Crystal	Symmetry	Case	Theory	Tr(κ_ph)/3 at T = 300 K from the phonon Boltzmann equation at the r2SCAN level, with one atomic species assigned a different mass [W/(m·K)]	Maximum directional κ_L at 300 K from the r2SCAN phonon Boltzmann transport equation with one element's mass modified [W/(m·K)]	Smallest principal component of the lattice thermal conductivity tensor at 300 K from the Boltzmann transport equation with r²SCAN and a modified mass for one element [W/(m·K)]	r2SCAN-BTE phonon thermal conductivity anisotropy factor (highest/lowest direction) at 300 K after changing the atomic mass of one element	Isotopically pure average lattice thermal conductivity at 300 K (r2SCAN, BTE, one element's mass changed) [W/(m·K)]	Mean phonon Γ/ω at 300 K (r2SCAN BTE, atomic mass of one species altered) [%]
IrFe₃LaSb₁₂	R-3	temperature: 300, mass of: La, mass: 200.0	Boltzmann equation in r2SCAN, with La's mass set to 200	2.92	2.98	2.89	1.03	2.94	0.90
Ba2La2MgZr3O12	P1	temperature: 300, mass of: Ba, mass: 87.6	Boltzmann equation in r2SCAN, with Ba's mass set to 87.6	2.10	2.25	2.01	1.12	2.11	3.69
Be₃As₂	P4₂/nmc	temperature: 300, mass of: Be, mass: 24.3	Boltzmann equation in r2SCAN, with Be's mass set to 24.3	7.26	8.23	5.32	1.55	7.26	1.54